Simulation summary

According to r2SCAN with HSE06 band edges, a tin substitutional on arsenic in zinc blende GaAs in F-43m (in the growth limit that most favours this defect) has a formation energy with the Fermi level at midgap of 0.83 eV. According to r2SCAN with HSE06 band edges, an aluminum substitutional on magnesium in layered hexagonal MgMoN$_2$ (in the growth limit that most favours this defect) (remark: further charges may be stable) has a formation energy with the Fermi level at midgap of 0.93 eV. According to r2SCAN with HSE06 band edges, a copper substitutional on silicon in 3C-SiC in F-43m (in the growth limit that most favours this defect) has a formation energy with the Fermi level at midgap of 4.64 eV. According to r2SCAN+rVV10 with HSE06 band edges, an interstitial hydrogen atom in ordered Cd$_{0.5}$Zn$_{0.5}$Te in Cm (in the growth limit that most favours this defect) has a formation energy with the Fermi level at midgap of 2.11 eV.